First-principles data

formula  space group  system  method  remark  result
rhombohedral Sc-Ni-Pd-Cu compound Sc4NiPdCu2  R-3m  -  DFT-r2SCAN  -  ε_2 at 3 eV excluding the intraband (Drude) term 7.0; ε_2 at 5 eV excluding the intraband (Drude) term 9.5
KHC4O4F2  Pbcm  -  r2SCAN+rVV10  -  hole eff. mass (b direction) 3.2 m_e; hole eff. mass (a direction) 15 m_e; c-axis hole effective mass 22 m_e
monoclinic ordered LiGaSe1.5Te0.5  C2  (010)-plane biaxial strain: -1%  DFT-HSE06  -  computed band gap 3.0 eV
YCuTeS  P21/c  interstitial H  r2SCAN with HSE06 band edges  -  unpaired-spin count for q = +1 0.00; unpaired-spin count for q = 0 1; unpaired-spin count for q = -1 0.00
monoclinic NaGe2Br5  C2  -  r2SCAN+rVV10  -  mean atomic volume 30 Å³ per atom
amorphous Ag17Se83  -  -  r2SCAN with HSE06's shift  a learned potential made the glass  n (λ = 1550 nm) 3.621
tetragonal V-Cu-Al compound V2CuAl  P4/mmm  -  DFT-r2SCAN  -  minimum copper–aluminum bond distance d_min 2.55 Å; V–V nearest-neighbor distance 2.55 Å
CaAl2S4  I422  K substituting for Ca, 1 in 4  DFT-r2SCAN  -  ΔE_sub 3.3 eV
orthorhombic silver copper nickel fluoride AgCuNi2F8  Cmmm  -  r2SCAN+U  -  V_zz(Ag) 26.8 ×10²¹ V/m²; Ag quadrupolar asymmetry parameter η_Q 0.23; V_zz(Cu) -30.4 ×10²¹ V/m²; Cu quadrupolar asymmetry parameter η_Q 0.01; Cu quadrupolar coupling constant C_Q (absolute value) 162 MHz; frequency of the uppermost Cu NQR line 80.8 MHz
cubic RhPS  P2_13  -  PBEsol+DMFT  -  highest long-lived on-site d-electron moment in the paramagnetic (PM) phase 0.000 μ_B; max. d-shell μ_inst 1.177 μ_B
monoclinic RbLiMoO4 (rubidium lithium molybdate)  Cc  -  DFT-r2SCAN  -  G 14 GPa; modulus of elasticity in tension 35 GPa
TiSnF6  C2/c  electrons  HSE06 + spin-orbit coupling  The electrons are so heavy that they may hop rather than move in bands, which the calculation assumes  S (600 K, doping 1e+18 cm⁻³) -854 uV/K; S (600 K, doping 1e+19 cm⁻³) -656 uV/K; S (600 K, doping 1e+20 cm⁻³) -458 uV/K; S (600 K, doping 1e+21 cm⁻³) -262 uV/K
rhombohedral Sr-Pt-Au-In compound SrPtAuIn  R3m  -  DFT-r2SCAN  -  Fermi-level DOS projected onto Sr 4d orbitals (per eV per Sr atom) 0.28; Fermi-level DOS projected onto Pt 5d orbitals (per eV per Pt atom) 0.23; Fermi-level DOS projected onto Au 5d orbitals (per eV per Au atom) 0.070; Fermi-level DOS projected onto In 5s orbitals (per eV per In atom) 0.063; Fermi-level DOS projected onto In 5p orbitals (per eV per In atom) 0.73
rhombohedral Hf-Ta-Bi compound Hf3Ta3Bi2(10-14) slab  R32  -  DFT-r2SCAN  -  surface energy γ 1.4 J/m2
orthorhombic calcium tin sulfide Ca2SnS4  Cmmm  -  r2SCAN+rVV10  -  mean on-site interatomic force constant (IFC) for Ca 96 N/m; mean on-site interatomic force constant (IFC) for Sn 159 N/m; mean on-site interatomic force constant (IFC) for S 109 N/m
monoclinic calcium iron niobium oxide Ca2FeNbO6  P2_1/c  -  r2SCAN+U  -  second-order elastic constant C11 283 GPa; second-order elastic constant C12 124 GPa; second-order elastic constant C13 109 GPa; second-order elastic constant C22 299 GPa; second-order elastic constant C23 113 GPa; second-order elastic constant C33 299 GPa
monoclinic AgCu4(AsO4)3  C2/c  temperature: 300 K  DFT-r2SCAN  -  median mean free path of heat-carrying phonons 17 nm; median group velocity of heat-carrying phonons 2.2 km s⁻¹; median phonon scattering time for heat-carrying modes 5.5 ps
monoclinic RhSbP  P2_1/c  P-site Ge, in the growth environment that most promotes this defect  r2SCAN with HSE06 band edges  -  energy of formation for net charge 0 with the electron chemical potential at the VBM 0.73 eV; energy of formation for net charge -1 with the electron chemical potential at the VBM 0.73 eV
trigonal Sc-Ir compound Sc3Ir2  P-3m1  -  DFT-r2SCAN  -  per-atom electron population of the occupied Sc(3d) states 1.8; E_F-referenced center of mass of the occupied Sc 3d partial DOS -2.22 eV; per-atom electron population of the occupied Ir(5d) states 8.2; E_F-referenced center of mass of the occupied Ir 5d partial DOS -2.73 eV
monoclinic Sn2PO4  C2  -  r2SCAN+rVV10  -  solar absorptance at zero transmittance 63 %; hyperbolic bandwidth 3.29 eV; absorptive part ε_2 of the interband dielectric function averaged from 800 to 2500 nm 0.00
monoclinic calcium tantalum molybdenum oxide Ca2TaMoO6  P2_1/c  -  r2SCAN+U  -  single-axis rms displacement u_rms (Ca, 298 K) 0.082 Å; single-axis rms displacement u_rms (Ta, 298 K) 0.053 Å; single-axis rms displacement u_rms (Mo, 298 K) 0.053 Å; single-axis rms displacement u_rms (O, 298 K) 0.080 Å
tetragonal Ag2GaBS4  I-4  Ga-site Mg  r2SCAN with HSE06 band edges  -  acceptor level (0/1-) above E_v 0.14 eV; acceptor level (0/1-) below E_c 2.68 eV
orthorhombic zirconium copper arsenide Zr2CuAs  Amm2  -  DFT-r2SCAN  -  absorptive part ε_2 of the interband dielectric function averaged from 800 to 2500 nm 19
tetragonal Sr-Ag-Al compound SrAg2Al2  P4/nmm  -  DFT-r2SCAN  -  unscreened free-carrier plasma energy ħω_p 5.39 eV; lowest bare plasma energy over all polarisations 4.44 eV; first (lowest) plasmon energy 9.71 eV; plasmonic figure of merit −ε′/ε″ at 633 nm 1.1; solar absorptance at zero transmittance 27 %; VLT (10 nm film) 35 %